Sc6InSnC2 (scandium indium tin carbide) (Fm-3m) | MACE-MPA-0 (machine-learned potential) | volume of the unit cell (40 atoms): 743.3 Å³
Ca27CrO9(O2)22 (I4mm) | r2SCAN meta-GGA | volume of the unit cell (Z = 2): 2044 Å³ | volume per atom: 12.62 Å³